First-principles data

| formula | space group | theory | result |
|---|---|---|---|
| barium gallate | P6₃ | r2SCAN | volume of the unit cell 879.2 Å³; number of formula units Z 8; volume per atom 15.70 Å³ |
| Zr₂BAs | R3̄m | r2SCAN | volume of the unit cell (hexagonal axes) 208.7 Å³; number of formula units Z 3; volume per atom 17.39 Å³ |